1. ZrWS4 in P2/m: vdW-DF3-opt1 volume of the unit cell (6 atoms) 115.4 Å³
2. CaCl2 in P-3m1: PET-OMat-S+D3(BJ) (machine-learned potential) volume of the unit cell (3 atoms) 82.32 Å³, volume per atom 27.44 Å³
3. CuNi5Al2 in I4/mmm: hybrid DFT (HSE06) volume of the unit cell 177.7 Å³, number of formula units Z 2
4. BaSrNi4Zn6 in Amm2: DFT (r2SCAN) volume of the unit cell 417.2 Å³, number of formula units Z 2, volume per atom 17.38 Å³
5. BaSnS3 in Pnma: DFT-PBEsol volume of the unit cell (Z = 4) 478.0 Å³
6. CaHf2Ir2 in Fmmm: r2SCAN+SOC volume of the unit cell (Z = 4) 437.6 Å³
7. V3CN2 in Amm2: DFT-PBEsol volume of the unit cell 110.6 Å³, number of formula units Z 2
8. ZrScNi4Si4 in Cmmm: DFT (LDA) volume of the unit cell (Z = 2) 262.3 Å³
9. kesterite Ag2ZnSiSe4: DFT (r2SCAN) volume of the unit cell (16 atoms) 385.9 Å³
10. K2TaNbO6 in I4mm: DFT (r2SCAN) volume of the unit cell 257.0 Å³, number of formula units Z 2, volume per atom 12.85 Å³
11. CuAu-ordered In0.5Ga0.5Sb: DFT-PBEsol volume of the unit cell 126.2 Å³, number of atoms in the cell 4
12. AuSe3 in P4/mmm: DFT (LDA) volume of the unit cell 83.42 Å³, number of atoms in the cell 4
13. Nd6Ti8O25 in Cmc21: DFT (r2SCAN) volume of the unit cell (156 atoms) 1934 Å³
14. CoGe2 in I4/mcm: DFT-PBEsol volume of the unit cell 162.5 Å³, number of formula units Z 4
15. Ba4Fe3Se10 in P21/c: r2SCAN+rVV10 volume of the unit cell 907.5 Å³, number of atoms in the cell 34
16. La2Ti2GeO9 in C2/m: r2SCAN+D3(BJ)-ATM volume of the unit cell 713.6 Å³, number of formula units Z 4
17. NiV4(PO4)6 in P-1: r2SCAN+U volume of the unit cell (35 atoms) 398.7 Å³
18. Ba3Mn2O7 in I4/mmm: PBE+U volume of the unit cell 344.4 Å³, number of atoms in the cell 24
19. HfPd4Al3 in R-3m: DFT-PBEsol volume of the unit cell (hexagonal axes, 24 atoms) 362.6 Å³
20. Ti3Co2Ni2Si5 in Pmm2: MACE-MPA-0 (machine-learned potential) volume of the unit cell (Z = 1) 169.6 Å³
21. AgCuMgSiTe4 in I-4: DFT (r2SCAN) volume of the unit cell (16 atoms) 471.2 Å³, volume per atom 29.45 Å³
22. FrAuBr2Cl in I4/mmm: r2SCAN+rVV10 volume of the unit cell 650.2 Å³, number of atoms in the cell 20
23. NiSeCl in Pmmn: r2SCAN+rVV10 volume of the unit cell 115.0 Å³, number of atoms in the cell 6
24. Ta5Mo3 in Cmmm: AM05 volume of the unit cell (Z = 2) 265.8 Å³